Compound & Space group & Functional & Remark & Result \\
\hline
Na$_{4}$RuO$_{4}$ & I4/m, no. 87 & r²SCAN & the magnetic order is undecided & largest atomic moment 1.00 μB; magnetisation 0.00 T; lead of parallel spins over the best other order 0.0 meV per magnetic atom \\
Sc$_{4}$ZrO & C2/c, no. 15 & r²SCAN & the magnetic order is undecided & largest atomic moment 0.15 μB; magnetisation 0.00 T; size of the spin polarisation at Fermi level 0.00 %; lead of parallel spins over the best other order -4 meV per magnetic atom \\